Calculated properties

formula & symmetry & method & result \\
\hline
tetragonal La2YGe & #123 & PET-OMAD-S (machine-learned potential) & cell volume (Z = 1) 105.3 Å³ \\
GdB2C2 & P4/mbm & r²SCAN & unit cell volume (Z = 2) 104.7 Å³ \\
monoclinic Mn2In9 & #14 & r²SCAN & unit cell volume (Z = 2) 520.3 Å³ \\
cubic CaMgCo4 & #216 & LDA & volume of the unit cell 319.0 Å³; number of atoms in the cell 24; volume per atom 13.29 Å³ \\
tetragonal Sr5Ni2BiO10 & #139 & PBE+U & unit cell volume 519.8 Å³; number of formula units Z 2 \\
trigonal CdHgTe2 & #156 & LDA & cell volume 135.1 Å³; number of formula units Z 1 \\
trigonal CoCuSn2 & #164 & r²SCAN & volume of the unit cell 70.29 Å³; number of atoms in the cell 4; volume per atom 17.57 Å³ \\
hexagonal LuHfPt4Sn2 & #194 & r²SCAN & cell volume 302.2 Å³; number of atoms in the cell 16 \\
orthorhombic Hf2V2CN3 & #65 & HSE & volume of the conventional unit cell 167.3 Å³; number of formula units Z 2 \\
tetragonal PbGeSi14 & #111 & PET-MAD-S 1.6 (machine-learned potential) & volume of the unit cell 341.4 Å³; number of formula units Z 1 \\
trigonal LaAlGeN2O2 & #156 & r²SCAN & cell volume V (7 atoms) 102.5 Å³ \\
rhombohedral Li3Cu2In5O10 & #166 & r²SCAN & unit cell volume (hexagonal axes) 717.0 Å³; number of formula units Z 3 \\